DFT-r2SCAN gives AuSc₄GeO (Cmcm) a 400–700 nm absorption cross section per volume of a sphere in water in the small-particle limit of 18 μm²/μm³ and a 700–1350 nm absorption cross section per volume of a sphere in water in the small-particle limit of 6.0 μm²/μm³.

r2SCAN+rVV10 gives Ba2CuAuN (P4/mmm) a 400–700 nm absorption cross section per volume of a sphere in water in the small-particle limit of 23 μm²/μm³ and a 700–1350 nm absorption cross section per volume of a sphere in water in the small-particle limit of 15 μm²/μm³.

DFT-r2SCAN gives PtPdY (Cmcm) a 400–700 nm absorption cross section per volume of a sphere in water in the small-particle limit of 15 μm²/μm³ and a 700–1350 nm absorption cross section per volume of a sphere in water in the small-particle limit of 5.9 μm²/μm³.

DFT-r2SCAN predicts that Ti2MnFe3 (P63/mmc) has a 400–700 nm absorption cross section per volume of a sphere in water in the small-particle limit of 12 μm²/μm³ and a 700–1350 nm absorption cross section per volume of a sphere in water in the small-particle limit of 3.5 μm²/μm³.

DFT-r2SCAN predicts that Ni₃Ca₃Ge (Cmcm) has a 400–700 nm absorption cross section per volume of a sphere in water in the small-particle limit of 24 μm²/μm³ and a 700–1350 nm absorption cross section per volume of a sphere in water in the small-particle limit of 6.2 μm²/μm³.

DFT-r2SCAN gives Zr₅Ge₂Si₂ (Cmce) a 400–700 nm absorption cross section per volume of a sphere in water in the small-particle limit of 14 μm²/μm³ and a 700–1350 nm absorption cross section per volume of a sphere in water in the small-particle limit of 5.7 μm²/μm³.

DFT-r2SCAN predicts that YRu2Al2B (P4/mmm) has a 400–700 nm absorption cross section per volume of a sphere in water in the small-particle limit of 16 μm²/μm³ and a 700–1350 nm absorption cross section per volume of a sphere in water in the small-particle limit of 8.7 μm²/μm³.

DFT-r2SCAN gives IrLaP₂ (R3̄m) a 400–700 nm absorption cross section per volume of a sphere in water in the small-particle limit of 10 μm²/μm³ and a 700–1350 nm absorption cross section per volume of a sphere in water in the small-particle limit of 2.9 μm²/μm³.

DFT-r2SCAN gives Co4Zn3 (I4/mmm) a 400–700 nm absorption cross section per volume of a sphere in water in the small-particle limit of 17 μm²/μm³ and a 700–1350 nm absorption cross section per volume of a sphere in water in the small-particle limit of 4.3 μm²/μm³.

DFT-r2SCAN gives Cu₄SrAs₂ (R3̄m) a 400–700 nm absorption cross section per volume of a sphere in water in the small-particle limit of 15 μm²/μm³ and a 700–1350 nm absorption cross section per volume of a sphere in water in the small-particle limit of 2.8 μm²/μm³.

DFT-r2SCAN predicts that Nb2GeB (P63/mmc) has a 400–700 nm absorption cross section per volume of a sphere in water in the small-particle limit of 11 μm²/μm³ and a 700–1350 nm absorption cross section per volume of a sphere in water in the small-particle limit of 5.4 μm²/μm³.

DFT-r2SCAN predicts that LaPdPt2Ga2 (Cmmm) has a 400–700 nm absorption cross section per volume of a sphere in water in the small-particle limit of 23 μm²/μm³ and a 700–1350 nm absorption cross section per volume of a sphere in water in the small-particle limit of 5.7 μm²/μm³.